[PBE] Cd2Bi (space group P63/mmc): volume of the conventional unit cell = 161.6 Å³, number of atoms in the cell = 6
[PET-OMat-S (machine-learned potential)] CaRu2BSnSi (space group P4mm): conventional cell volume = 101.2 Å³, number of atoms in the cell = 6, volume per atom = 16.87 Å³
[HSE06] HgCd6SeTe6 (space group R3m): cell volume V (hexagonal axes) = 1447 Å³, number of atoms in the cell = 42
[PBE+D3(BJ)] rock-salt RbBr: unit cell volume (Z = 4) = 322.3 Å³
[PET-OMat-S (machine-learned potential)] Ag9Cu (space group No. 12): unit-cell volume (Z = 2) = 345.4 Å³
[r2SCAN] KCl2 (space group R-3m): unit-cell volume (hexagonal axes, 18 atoms) = 634.0 Å³
[PBEsol] LaSbO4 (space group No. 88): unit cell volume (24 atoms) = 338.5 Å³
[PET-OMat-S+D3(BJ) (machine-learned potential)] AgCoO2 (space group No. 166): cell volume (hexagonal axes) = 130.6 Å³, number of formula units Z = 3
[PBEsol] RbLiHfF6 (space group No. 149): unit cell volume = 154.1 Å³, number of atoms in the cell = 9
[PBEsol] Cs2AgGaCl6 (space group No. 225): volume of the conventional unit cell = 1043 Å³, number of atoms in the cell = 40
[PBE+D3(BJ)] In4Te2SeS (space group No. 156): conventional cell volume = 248.8 Å³, number of formula units Z = 1
[r2SCAN+U] BaCuAs2O7 (space group P21/c): unit-cell volume (Z = 4) = 640.2 Å³, volume per atom = 14.55 Å³